First-principles data

[PET-MAD-S 1.6 (machine-learned potential)] TaVWMo [Cmmm]: cell volume = 252.0 Å³, number of formula units Z = 4
[rev-vdW-DF2] TiTeSe [P-3m1]: cell volume (12 atoms) = 292.7 Å³
[PET-OMat-S (machine-learned potential)] NiAs-type nickel bismuthide: cell volume (4 atoms) = 78.23 Å³, volume per atom = 19.56 Å³
[DFT (PBE)] MoSn2 [P6222]: cell volume = 179.3 Å³, number of formula units Z = 3